Simulation summary

r2SCAN+D3(BJ)-ATM gives Nb2TiMoC4 (I-4m2) a conventional cell volume of 170.7 Å³ and a number of atoms in the cell of 16.
HISS+SOC predicts that Ba2HfTiRh2As4 (C222) has a conventional cell volume of 451.5 Å³ and a number of atoms in the cell of 20.
HSE06 gives Hf2Pd2SiGe3 (Amm2) a conventional cell volume of 273.4 Å³ and a number of atoms in the cell of 16.
PBE gives ZrCr₃N₄ (Cmmm) a conventional cell volume of 157.8 Å³, a number of formula units Z of 2 and a volume per atom of 9.861 Å³.
PET-OMat-S (machine-learned potential) gives LuNi2Si2 (I4/mmm) a conventional cell volume of 144.8 Å³, a number of formula units Z of 2 and a volume per atom of 14.48 Å³.
PBEsol gives VO₂ (Fm3̄m) a conventional cell volume (Z = 4) of 103.6 Å³ and a volume per atom of 8.635 Å³.
PBEsol predicts that ScNbO4 (I-4m2) has a conventional cell volume (Z = 2) of 156.2 Å³.
PBEsol+D3(BJ) gives P (R3̄m) a conventional cell volume (hexagonal axes) of 476.3 Å³, a number of atoms in the cell of 24 and a volume per atom of 19.85 Å³.